We ran r2SCAN+rVV10 on Sn₂HfSeS₃ (Pnma, #62) and found that its net magnetic moment is 0.00 μB/atom.

When RuRe₃W₄ (Im3̄m, #229) is calculated with HSE06 (remark: the magnetic order is undecided), the net magnetic moment is 0.31 μB/atom.

When Y8CoGa3 (P63mc) is calculated with r²SCAN, the net magnetic moment is 0.00 μB/atom.

We ran optPBE-vdW on Al₂NiCo₂Mo (I4mm, #107) and found that its net magnetic moment is 0.10 μB/atom.